When Ti6MoCo (I4/mmm) is calculated with r2SCAN, the mean net atomic charge of Ti from Bader analysis is 0.51 e, the mean net atomic charge of Mo from Bader analysis is -1.56 e and the mean net atomic charge of Co from Bader analysis is -1.51 e.
We ran r2SCAN on Sr2AuZn3Sn4 (P-4m2) and found that its mean net atomic charge of Sr from Bader analysis is 1.42 e, its mean net atomic charge of Au from Bader analysis is -0.98 e, its mean net atomic charge of Zn from Bader analysis is -0.14 e and its mean net atomic charge of Sn from Bader analysis is -0.36 e.
We ran r2SCAN on Tb3Co11B4 (P6/mmm) and found that its mean net atomic charge of Tb from Bader analysis is 1.50 e, its mean net atomic charge of Co from Bader analysis is -0.23 e and its mean net atomic charge of B from Bader analysis is -0.50 e.
We ran r2SCAN on tetragonal Zr4NiPd (P4/mcc, tetragonal) and found that its mean net atomic charge of Zr from Bader analysis is 0.78 e, its mean net atomic charge of Ni from Bader analysis is -1.62 e and its mean net atomic charge of Pd from Bader analysis is -1.51 e.